We ran DFT-PBEsol on YLuF₂Cl₄ (C2, No. 5) and found that its average ε∞ is 3.609 and its polarization-averaged long-wavelength refractive index is 1.900.

We ran DFT-r2SCAN on Zr2Ni3Sn2 (R3m) and found that its real permittivity ε′ at 633 nm is 11 and its ε2 at 633 nm is 17.

When CsCu₂Cl₃ (Cmcm, No. 63) is calculated with r2SCAN+rVV10, the electron DOS mass mde is 0.41 m0, the conduction-band effective DOS at 300 K is 6.6e+18 cm⁻³, the energy separation between the two lowest conduction bands is 1.39 eV, the mh* is 15 m0, the m*_DOS,h is 8.9 m0 and the VB effective density of states at 300 K is 6.6e+20 cm⁻³.

When FeCu₇ (I4/mmm, No. 139) is calculated with DFT-PBEsol (remark: without LO-TO splitting), the maximum zone-center phonon frequency (no LO-TO splitting) is 267 cm⁻¹.

When the (100) surface of β-NaFeO2-type cadmium germanium nitride is calculated with DFT-r2SCAN, the surface ionization energy is 5.36 eV.

We ran r2SCAN with HSE06 band edges on a P-for-Si substitution in HP2-silicon(IV) sulfide (site 4e at 0.2 0.13 0.66) and found that its number of unpaired spins in charge state +1 is 0.00, its number of unpaired spins in charge state 0 is 1 and its number of unpaired spins in charge state -1 is 0.00.

When Nb3Se2S4 (P3m1) is calculated with r2SCAN+rVV10, the magnetization is 0.16 T and the Fermi-level spin polarization is -56 %.

When RbTlAgCl₆ (C2, No. 5) is calculated with r2SCAN+rVV10, the electron band mass is 14.00 m0.

When Ca₃CuIrO₆ (C2/c, No. 15) (at 600 K) is calculated with DFT-r2SCAN, the cubic anharmonicity of the forces at classical thermal amplitudes as a percentage of the harmonic term is 23, the percentage share of four-phonon interactions in the scattering of heat-conducting phonons is 16 and the wave-like tunneling share of κL in percent is 38.

We ran DFT-HSE06 on CdBe₇S₅Se₃ (P3m1, No. 156) and found that its E_form is -0.98 eV/atom.

When Ca₂MnVO₆ (P2₁/m, No. 11) is calculated with r2SCAN+U, the ΔE to next VB (same spin) is 0.00 eV.

We ran DFT-r2SCAN on the (0001) surface of Nb5WOs2 (P3121) and found that its surface energy σ is 3.05 J/m².

When CuInGeSe4 (I-4) is calculated with DFT-HSE06, the computed minimum vertical gap between the valence and conduction bands is 1.73 eV.

When Cs₂CrBr₆ (Fm3̄m, No. 225) (+3% uniaxial strain along [110], other dimensions held) is calculated with DFT-PBEsol, the magnetization M is 0.23 μB/atom.

When the (100) surface of PaCl4 (I41/amd) (ending in Cl over PaCl2) is calculated with r2SCAN+rVV10, the surface energy σ is 0.34 J/m².

We ran DFT-r2SCAN on Pd₆AuH₃ (P1, No. 1) and found that its mean net atomic charge of Pd from Bader analysis is 0.07 e, its mean net atomic charge of Au from Bader analysis is -0.19 e and its mean net atomic charge of H from Bader analysis is -0.09 e.

We ran DFT-r2SCAN on Zr₂FeP (P2₁/m, No. 11) and found that its number of electrons in occupied 4d states per Zr atom is 3.2, its band center ε_4d − EF of occupied Zr states is -2.06 eV, its number of electrons in occupied 3d states per Fe atom is 6.8, its band center ε_3d − EF of occupied Fe states is -2.33 eV, its number of electrons in occupied 3p states per P atom is 3.8 and its band center ε_3p − EF of occupied P states is -4.31 eV.

When a F4̄3m GaN(100)/I4̄ ZnIn₂Te₄(100) junction is calculated with r2SCAN+rVV10 with HSE06 band edges, the valence band offset Ev(GaN) − Ev(ZnIn₂Te₄) is -1.29 eV and the conduction band offset Ec(GaN) − Ec(ZnIn₂Te₄) is 0.27 eV.

We ran r2SCAN+U on Ba₂Fe(HP₂O₇)(P₂O₇) (P1, No. 1) and found that its VB effective density of states at 300 K is 4.3e+20 cm⁻³, its ΔE to next VB (same spin) is 0.08 eV and its energy separation between the spin-up and spin-down valence-band maxima is 0.13 eV.

When LaMgPt₂Ge₂ (P3̄m1, No. 164) is calculated with DFT-r2SCAN, the plasma frequency is 5.14 eV, the Fermi velocity vF (rms) is 6.58 ×10⁵ m/s, the ρ·λ is 12.8 ×10⁻¹⁶ Ω m², the minimum plasma energy ħω_p is 3.66 eV, the max. plasma freq. is 5.73 eV and the figure of merit ρλ along the optimal transport axis is 10.6 ×10⁻¹⁶ Ω m².

We ran DFT-HSE06 on the complex formed by a Mg-for-In substitution and a Mg-for-In substitution in zinc blende indium monophosphide (remark: the host may rearrange around Mg_In–Mg_In(0)) and found that its E_bind (Fermi level at the valence band maximum, positive means attraction) is -0.10 eV and its E_bind (neutral defects, positive means attraction) is -0.10 eV.

We ran DFT-r2SCAN on AgTiO(PO4) (Pna21) and found that its electron m* (∥ b) is 9.8 m0 and its electron effective mass along the c axis is 13 m0.

When La₃CuSnSe₇ (P6₃, No. 173) (+2.4% biaxial strain in the (0001) plane) is calculated with HISS, the computed band gap Eg is 2.66 eV.

When Ti₂Nb₃Al₄ (C2/m, No. 12) is calculated with DFT-r2SCAN, the V/N is 16.6 Å^3/atom.

We ran DFT-r2SCAN on GaBNP (P3m1, No. 156) (-4.5% biaxial strain in the (10-10) plane) and found that its c lattice constant is 5.119 Å, its theoretical density is 4.751 g cm⁻³, its mean distance to the closest neighbouring atom is 1.737 Å, its shortest P–neighbor distance in the first coordination shell is 1.930 Å, its longest center-to-vertex distance in the P coordination polyhedron is 1.976 Å and its lattice strain Δd/d0 of the (101̄0) planes is 1.887 %.

When Rb₂PbSn (C2/c, No. 15) is calculated with r2SCAN+rVV10, the E_form is -0.35 eV/atom.

We ran MACE-MPA-0 (machine-learned potential) on Sn₃Ge₃Si₂C₄ (P1, No. 1) (remark: doubtful: it relaxed to a cell whose proportions differ from the given one's by over 8%) and found that its polycrystalline shear modulus in the Voigt-Reuss-Hill approximation is 22.26 GPa, its Hill Young's modulus EH is 60.41 GPa, its highest Γ-point phonon frequency of the simulation cell is 830.4 cm⁻¹, its mixing energy relative to Ge₃SiC₂ and Sn₃SiC₂ in the Cm structure is -3.882 meV/atom, its ν_VRH is 0.357 and its longitudinal sound speed in the polycrystalline material is 4.289 km s⁻¹.

We ran HSE06 + spin-orbit coupling on electrons in HfPdSi (Pnma) and found that its thermoelectric power (TEP) at 300 K with doping of 1e+18 per cubic centimetre is 2 μV K⁻¹, its thermoelectric power (TEP) at 300 K with doping of 1e+19 per cubic centimetre is 1 μV K⁻¹, its thermoelectric power (TEP) at 300 K with doping of 1e+20 per cubic centimetre is -16 μV K⁻¹ and its thermoelectric power (TEP) at 300 K with doping of 1e+21 per cubic centimetre is -19 μV K⁻¹.

When I4/mmm Ba₄As₂O(101)/Cmcm CsCuO(010), fit 3 is calculated with r2SCAN+rVV10, the work of separation (WoS) is 0.639 J/m², the d_min (film–substrate) is 2.58 Å and the interface dipole (ID) is 1.32 eV.

We ran DFT (LDA) on a (001) film of Au2Cu3 (about 15 Å thick) and found that its electron work function is 5.09 eV.

When Sc₃TaIr₄ (I4/mmm, No. 139) is calculated with DFT-r2SCAN, the imaginary part of the dielectric constant due to interband transitions at 0.5 eV is 54, the imaginary part of the dielectric constant due to interband transitions at 0.75 eV is 31, the imaginary part of the dielectric constant due to interband transitions at 1 eV is 20, the imaginary part of the dielectric constant due to interband transitions at 1.25 eV is 19, the imaginary part of the dielectric constant due to interband transitions at 1.5 eV is 18 and the imaginary part of the dielectric constant due to interband transitions at 2 eV is 14.

When CaCuGa₂ (Cmcm, No. 63) is calculated with DFT-r2SCAN, the modulus of rigidity is 33.6 GPa, the elastic modulus (E) is 83.8 GPa, the Poisson's ratio ν is 0.25, the theoretical density is 5.46 g cm⁻³, the bulk modulus B is 47.2 GPa and the universal anisotropy factor AU is 1.9.